{"compound": "zirconium monosulfide", "space_group": "#129", "method": "MS2", "unit cell volume (4 atoms) [Å³]": 71.14}